{"compound": "MgHfAs₂(101̄0)", "space_group": "R3̄m", "system": "4.4 Å slab", "method": "hybrid DFT (HSE06)", "work function [eV]": 4.6}
{"compound": "Fr₂MnPo₂", "space_group": "Ibam", "method": "r2SCAN+rVV10", "formation energy [eV/atom]": -0.9}
{"compound": "YMg₁₁Au", "space_group": "C2/m", "method": "DFT (r2SCAN)", "remark": "metallic, and in good metals electrons carry most of the heat", "bulk over shear modulus": 1.44, "longitudinal sound speed [km/s]": 5.37, "transverse sound speed [km/s]": 3.22, "mean sound speed [km/s]": 3.57, "Debye temperature [K]": 377, "minimum lattice thermal conductivity [W/(m K)]": 0.83}
{"compound": "Ti5RuRh4", "space_group": "P4/mmm", "method": "DFT (r2SCAN)", "field gradient Vzz (Ru) [×10²¹ V/m²]": -1.29, "field gradient's asymmetry (Ru)": 0.00, "quadrupole coupling size (Ru) [MHz]": 14.4, "highest NQR line (Ru) [MHz]": 4.31}
{"compound": "Pd₄Au₃Ga", "space_group": "I4/mmm", "method": "r2SCAN, with independent particles", "film's extinction coefficient k at 365 nm": 2.41, "film's refractive index n at 365 nm": 1.72}
{"compound": "Ni₂FeTe₃", "space_group": "P2₁/m", "method": "r2SCAN+rVV10", "site moments (Fe) [μB]": 3.06}
{"compound": "CaMn(PO₄)₂", "space_group": "C2/m", "method": "r2SCAN+U", "mean field temperature [K]": 17, "Curie Weiss temperature [K]": -18, "magnon bandwidth [meV]": 3.1, "fastest magnon speed [km/s]": 2.3}
{"compound": "TbAgTe2", "space_group": "P-421m", "method": "GW (G0W0 from r2SCAN)", "remark": "4f levels left out", "calculated band gap [eV]": 1.7}
{"compound": "HfSi2C3", "space_group": "P3m1", "system": "Al substituting for Si (site 4 of 4), 25% Al", "method": "HSE12s", "calculated gap between filled and empty levels [eV]": 0.000}
{"compound": "CaZn3O4", "space_group": "Cm", "system": "interstitial O", "method": "r2SCAN with HSE06 band edges", "remark": "further charges may be stable", "zero phonon line (electron capture at charge +1) [eV]": 2.09, "relaxation energy (electron capture at charge +1) [eV]": 1.03, "mean phonon energy (electron capture at charge +1) [meV]": 88, "lower bound on the Huang Rhys factor (electron capture at charge +1)": 11.7, "emission peak if radiative (electron capture at charge +1) [eV]": 1.06}
{"compound": "HfNi₂Pd", "space_group": "P4/mmm", "method": "DFT (r2SCAN)", "field gradient Vzz (Hf) [×10²¹ V/m²]": 0.51, "field gradient's asymmetry (Hf)": 0.00, "quadrupole coupling size (Hf) [MHz]": 41.6, "highest NQR line (Hf) [MHz]": 8.91, "field gradient Vzz (Ni) [×10²¹ V/m²]": -3.82, "field gradient's asymmetry (Ni)": 0.64}
{"compound": "CuGaSeS", "space_group": "I212121", "system": "Se vacancy, in the growth that favours it most", "method": "r2SCAN with HSE06 band edges", "formation energy with Fermi level at valence band top (charge +2) [eV]": 1.37, "formation energy with Fermi level at valence band top (charge +1) [eV]": 2.46, "formation energy with Fermi level at valence band top (charge 0) [eV]": 1.76, "formation energy with Fermi level at valence band top (charge -1) [eV]": 3.25, "formation energy with Fermi level at valence band top (charge -2) [eV]": 4.50}
{"compound": "Al₃B₂As₄Sb", "space_group": "R3m", "method": "PET-MAD-S 1.6 (machine-learned potential)", "bulk modulus [GPa]": 78}
{"compound": "BiIrTe", "space_group": "P2₁3", "method": "strained cells' stresses (r2SCAN)", "longitudinal modulus, as AMSET was given it [GPa]": 220}
{"compound": "NaCl-type PrO", "method": "DFT (r2SCAN)", "daylight through a 10 nm film [%]": 67, "mean interband ε2 from 800 to 2500 nm": 0.83}
{"compound": "Y₂MnIr₃", "space_group": "R3̄m", "method": "DFT (r2SCAN)", "site moments (Y) [μB]": -0.10, "site moments (Mn) [μB]": 3.41}
{"compound": "GaP (001)–Zr₃In interface", "method": "r2SCAN with HSE06 band edges", "remark": "this method failed its lab check", "electron barrier [eV]": 1.03, "hole barrier [eV]": 1.21}
{"compound": "HfNbMnFe", "space_group": "P4mm", "method": "r2SCAN with spin–orbit coupling", "orbital moments (spins along c, Nb) [μB]": -0.002, "orbital moments (spins along a, Nb) [μB]": -0.004}
{"compound": "MoSeTe", "space_group": "Pm", "method": "rev-vdW-DF2", "volume [Å³/atom]": 23}
{"compound": "La₂Pt₄GaSb₃", "space_group": "P4̄m2", "method": "DFT (r2SCAN)", "mean Bader charge (La) [e]": 1.64, "mean Bader charge (Pt) [e]": -1.16, "mean Bader charge (Ga) [e]": 0.44, "mean Bader charge (Sb) [e]": 0.31}
{"compound": "Ge₂SSe", "space_group": "P4/mmm", "method": "PET-OMAD-S (machine-learned potential)", "volume [Å³/atom]": 20}
{"compound": "KTlPb2Cl6", "space_group": "R3", "method": "r2SCAN+rVV10", "elastic constant (C11) [GPa]": 37.7, "elastic constant (C12) [GPa]": 27.5, "elastic constant (C13) [GPa]": 16.7, "elastic constant (C33) [GPa]": 12.9, "elastic constant (C44) [GPa]": 5.3, "elastic constant (C14) [GPa]": -3.5}
{"compound": "ZnGe₀.₈₇₅Sn₀.₁₂₅As₂", "space_group": "I4̄2d", "system": "statistically disordered mixed crystal", "method": "hybrid DFT (HSE06)", "calculated band gap [eV]": 1.0}
{"compound": "CuMgPdO4", "space_group": "Imma", "method": "DFT (r2SCAN)", "mean electron effective mass [m_e]": 0.63}